{"compound": "Cr2AlB6", "space_group": "P6/mmm", "method": "DFT-r2SCAN", "Fermi-level DOS projected onto Cr 3d orbitals (per eV per Cr atom)": 0.58, "Fermi-level DOS projected onto Al 3p orbitals (per eV per Al atom)": 0.007, "Fermi-level DOS projected onto B 2p orbitals (per eV per B atom)": 0.072}
{"compound": "Hf6Zn6N", "space_group": "Fd-3m", "method": "DFT-r2SCAN", "Fermi-level DOS projected onto Hf 5d orbitals (per eV per Hf atom)": 1.44, "Fermi-level DOS projected onto Zn 3d orbitals (per eV per Zn atom)": 0.026, "Fermi-level DOS projected onto N 2p orbitals (per eV per N atom)": 0.042}
{"compound": "ω-phase FeCu2Al7", "method": "DFT-r2SCAN", "Fermi-level DOS projected onto Fe 3d orbitals (per eV per Fe atom)": 0.49, "Fermi-level DOS projected onto Cu 3d orbitals (per eV per Cu atom)": 0.059, "Fermi-level DOS projected onto Al 3p orbitals (per eV per Al atom)": 0.17}
{"compound": "Sr2ThHfP4", "space_group": "P2/m", "method": "r²SCAN+rVV10", "Fermi-level DOS projected onto Sr 4d orbitals (per eV per Sr atom)": 0.005, "Fermi-level DOS projected onto Th 6d orbitals (per eV per Th atom)": 0.006, "Fermi-level DOS projected onto Th 5f orbitals (per eV per Th atom)": 0.007, "Fermi-level DOS projected onto Hf 5d orbitals (per eV per Hf atom)": 0.007, "Fermi-level DOS projected onto P 3p orbitals (per eV per P atom)": 0.008}